Simulation summary

* scheelite-type PuGeO<sub>4</sub>: r²SCAN+rVV10 cell volume V 282.0 Å³, number of atoms in the cell 24, volume per atom 11.75 Å³
* AlGa<sub>2</sub>P<sub>3</sub> (I-4m2): SevenNet-l3i5 (machine-learned potential) cell volume V 249.6 Å³, number of atoms in the cell 12
* Zn<sub>2</sub>CaRb<sub>2</sub>Se<sub>4</sub> (C2/m): r²SCAN+D4 cell volume V 499.9 Å³, number of formula units Z 2, volume per atom 27.77 Å³
* Os<sub>2</sub>YB<sub>2</sub> (Fddd): DFT-PBEsol cell volume V 573.2 Å³, number of formula units Z 8